{"compound": "KBiCdBr₆ (potassium bismuth cadmium bromide)", "space_group": "#163", "method": "r2SCAN+rVV10", "electron occupation of the 3p subshell per potassium atom": 6.0, "occupied K 3p band center relative to the valence band maximum [eV]": -11.88, "electron occupation of the 6s subshell per bismuth atom": 2.0, "occupied Bi 6s band center relative to the valence band maximum [eV]": -9.09, "electron occupation of the 6p subshell per bismuth atom": 2.0, "electron occupation of the 4d subshell per cadmium atom": 10}
{"compound": "Ti2VIr", "space_group": "Ama2", "method": "DFT-r2SCAN", "V-projected spin moment magnitude from a calculation with spin-orbit coupling [Bohr magnetons]": 0.70}
{"compound": "Co-Rh-Cu-Ga compound CoRh₄CuGa₂", "space_group": "#123", "method": "DFT-r2SCAN", "volume per atom [Å³/atom]": 13}
{"compound": "Co-Pt compound CoPt₈", "space_group": "#139", "system": "P = 5 GPa", "method": "DFT-HSE06", "magnetic moment [μ_B/atom]": 0.6}
{"compound": "SrCu₂GeS₄", "space_group": "#154", "system": "Hᵢ center", "method": "r2SCAN with HSE06 band edges", "(+/0) thermodynamic transition level above the valence band edge [eV]": 0.85, "(+/0) thermodynamic transition level below the conduction band edge [eV]": 1.53, "(0/-) thermodynamic transition level above the valence band edge [eV]": 0.86, "(0/-) thermodynamic transition level below the conduction band edge [eV]": 1.52}
{"compound": "SrB₂C₂", "space_group": "#127", "method": "SCAN", "volume per atom [Å³/atom]": 12}
{"compound": "defect chalcopyrite ZnGa₂Se₄", "space_group": "#82", "method": "DFT-PBEsol", "lowest optical phonon frequency at Γ (imaginary shown as negative) [1/cm]": 77.96, "orientation-averaged phonon thermal conductivity at 300 K [W m-1 K-1]": 6.844, "in-plane (⊥ c) lattice thermal conductivity at 300 K [W m-1 K-1]": 6.228, "κL,c(300 K) [W m-1 K-1]": 8.076, "directionally averaged lattice thermal conductivity at 300 K without isotope scattering [W m-1 K-1]": 7.042}
{"compound": "BeSnAsP", "space_group": "#9", "method": "an estimate of the branch point (r2SCAN)", "charge neutrality level above the VBM [eV]": 0.08}
{"compound": "Hf-Co-Bi compound Hf₆CoBi₂", "space_group": "#189", "method": "PBEsol+SOC", "resistivity temperature coefficient α at 300 K [% per K]": 0.35, "electrical resistivity at 77 K [μΩ·cm]": 14, "8 nm wire resistivity at 300 K along the best of three axes [μΩ·cm]": 34, "current-weighted MFP at 300 K [nm]": 3.0, "Drude relaxation time at 300 K [fs]": 7.1, "Wiedemann–Franz electronic thermal conductivity at 300 K [W m-1 K-1]": 11}
{"compound": "wurtzite InSb", "space_group": "P63mc", "system": "+2.4% uniaxial strain along [0001]", "method": "DFT-HSE06", "calculated lowest direct band-gap energy E_dir [eV]": 0.192, "lab value": "unstrained InSb (sphalerite, F-43m): band gap = 0.17 eV (300 K, direct)"}
{"compound": "CaPuCl₆ (calcium plutonium chloride)", "space_group": "#148", "method": "r2SCAN+U", "μ0M [T]": 0.20}
{"compound": "LiOH", "space_group": "P4/nmm", "method": "r2SCAN+rVV10", "Vzz(Li) [×10²¹ V/m²]": 0.086, "lithium electric field gradient (EFG) asymmetry parameter": 0.00, "magnitude of e²qQ/h at the Li site [MHz]": 0.083, "highest-frequency Li NQR line [MHz]": 0.042, "Vzz(O) [×10²¹ V/m²]": 13.7, "oxygen electric field gradient (EFG) asymmetry parameter": 0.00}
{"compound": "LaRhPdP2", "space_group": "P4/nmm", "method": "DFT-r2SCAN", "bandwidth of hyperbolic dispersion [eV]": 0.00, "average interband ε₂ between 800 and 2500 nm": 25}
{"compound": "(102)-oriented Cd₂GeTe₄ surface", "space_group": "#111", "method": "r2SCAN+rVV10", "surface energy [J/m²]": 0.5}
{"compound": "Rb₂Ce₃O₆ (rubidium cerium oxide)", "space_group": "#12", "method": "r2SCAN+U", "ΔEf [eV/atom]": -3.1}
{"compound": "Hf₅ZrO₆ (hafnium zirconium oxide)", "space_group": "#174", "system": "[11̄00]–[0001] shear strain: +3%", "method": "SevenNet-0 (machine-learned potential)", "lowest optical phonon frequency at Γ (imaginary shown as negative) [1/cm]": 80.43}
{"compound": "Y-Co-Al compound Y₂CoAl₃", "space_group": "#166", "method": "DFT-r2SCAN", "plasma frequency [eV]": 3.11, "√⟨v_F²⟩ [×10⁵ m/s]": 3.67, "figure of merit ρ0λ [×10⁻¹⁶ Ω m²]": 19.8, "smallest intraband plasma frequency [eV]": 2.59, "ħω_p (max) [eV]": 3.34, "ρλ product along the best axis [×10⁻¹⁶ Ω m²]": 17.6}
{"compound": "Hf₆ON", "space_group": "#148", "system": "temperature: 300, grain: 20", "method": "DFT-PBEsol", "remark": "without scattering by electrons; metallic, and in good metals electrons carry most of the heat; the lattice part leaves out scattering by electrons, so may be too high", "largest principal value of the PBEsol BTE lattice thermal conductivity tensor at 300 K [W m-1 K-1]": 14.15, "orientation-averaged κph at 300 K with all elements monoisotopic, from PBEsol Boltzmann transport [W m-1 K-1]": 13.57, "phonon thermal conductivity in the a direction at 300 K from the BTE with PBEsol force constants [W m-1 K-1]": 12.62, "BTE-calculated LTC parallel to the b axis at 300 K using the PBEsol functional [W m-1 K-1]": 12.62, "κ_lat,c (300 K, BTE, PBEsol) [W m-1 K-1]": 14.15}
{"compound": "Sr₂LaTa₃O₁₁ (strontium lanthanum tantalum oxide)", "space_group": "#71", "system": "holes in the valence band", "method": "HSE06+SOC", "peak relaxation-time-normalized power factor at 300 K [×10¹⁰ W/(m K² s)]": 9.3, "peak relaxation-time-normalized power factor at 600 K [×10¹⁰ W/(m K² s)]": 19, "peak relaxation-time-normalized power factor at 900 K [×10¹⁰ W/(m K² s)]": 29}
{"compound": "BaAgSeF", "space_group": "#129", "method": "DFT-r2SCAN", "volume per atom [Å³/atom]": 22}
{"compound": "Y4PtAsSe2", "space_group": "P2/m", "method": "DFT-r2SCAN", "electronic density of states at the Fermi level N(EF) [per eV per atom]": 0.60}
{"compound": "GaAlP2", "space_group": "P-4m2", "system": "holes", "method": "HSE06+SOC", "thermopower at 900 K for a doping level of 1e+18 cm⁻³ [μV K⁻¹]": 707, "thermopower at 900 K for a doping level of 1e+19 cm⁻³ [μV K⁻¹]": 509, "thermopower at 900 K for a doping level of 1e+20 cm⁻³ [μV K⁻¹]": 313, "thermopower at 900 K for a doping level of 1e+21 cm⁻³ [μV K⁻¹]": 135}
{"compound": "SrZnNi(PO4)2", "space_group": "P-1", "method": "r2SCAN+U", "phonon cutoff frequency [1/cm]": 1174, "highest Γ-point LO phonon wavenumber [1/cm]": 1173, "phonon band centre [1/cm]": 453, "θD (from mean phonon frequency) [K]": 870, "widest phononic band gap [1/cm]": 282, "ZPVE [meV atom⁻¹]": 84.3}
{"compound": "Nb-Mo compound Nb₄Mo", "space_group": "#87", "system": "under biaxial strain of +1% in the (001) plane", "method": "PBEsol+SOC", "density of electronic states g(E) within roughly 0.2 eV on either side of the Fermi level [states/eV per atom]": 1.126}
{"compound": "LaPtI (lanthanum platinum iodide)", "space_group": "#164", "system": "(0001) biaxial strain, ε∥ = +2.25%, ε⊥ = 0", "method": "MACE-MPA-0+D3(BJ) (machine-learned potential)", "remark": "without LO-TO splitting", "highest-frequency Γ mode without LO–TO splitting [1/cm]": 156}
{"compound": "LaNi₂PN", "space_group": "#63", "method": "DFT-r2SCAN", "volume-specific absorption cross-section σ_abs/V of a small sphere in H₂O (400–700 nm) [μm²/μm³]": 21, "volume-specific absorption cross-section σ_abs/V of a small sphere in H₂O (700–1350 nm) [μm²/μm³]": 8.2}
{"compound": "SrBi2Se4", "space_group": "R-3m", "system": "at 300 K", "method": "r2SCAN+rVV10", "lattice thermal conductivity κL of an individual 100 nm crystallite along the a axis [W m-1 K-1]": 2.1, "lattice thermal conductivity along the b axis within a single 100 nm grain [W m-1 K-1]": 2.1, "c-axis lattice thermal conductivity of a single 100 nm grain [W m-1 K-1]": 0.50}
{"compound": "Tb₃NS₃", "space_group": "#62", "system": "300 K", "method": "DFT-r2SCAN", "lattice thermal conductivity κL of an individual 100 nm crystallite along the a axis [W m-1 K-1]": 1.2, "lattice thermal conductivity along the b axis within a single 100 nm grain [W m-1 K-1]": 3.5, "c-axis lattice thermal conductivity of a single 100 nm grain [W m-1 K-1]": 0.93}
{"compound": "TiS₃(001)/CaAl₄O₇(110) junction", "method": "r2SCAN+rVV10", "work of separation W_sep [J/m²]": 0.43, "d_min (film–substrate) [Å]": 2.52, "interfacial dipole [eV]": -0.63}
{"compound": "Sr-Pt-Zn compound Sr₃PtZn₃", "space_group": "#12", "method": "DFT-r2SCAN", "ΔEf [eV/atom]": -0.4}
{"compound": "Ti2AgC", "space_group": "P63/mmc", "method": "DFT-r2SCAN", "Vzz(C) [×10²¹ V/m²]": 0.17, "carbon electric field gradient (EFG) asymmetry parameter": 0.00}
{"compound": "CsTl₂TeSe", "space_group": "#11", "method": "r2SCAN+rVV10", "plasma frequency [eV]": 2.30, "√⟨v_F²⟩ [×10⁵ m/s]": 7.09, "figure of merit ρ0λ [×10⁻¹⁶ Ω m²]": 66.0, "smallest intraband plasma frequency [eV]": 0.34, "ħω_p (max) [eV]": 3.91, "ρλ product along the best axis [×10⁻¹⁶ Ω m²]": 22.9}